| compound | symmetry | functional | formation energy from the elements [eV/atom] |
|---|---|---|---|
| IrPt7 | Fm-3m | r2SCAN meta-GGA | 0.0 |
| C2 Cs1 Ni1 O6 | C2/c, No. 15 | r²SCAN+U | -1.5 |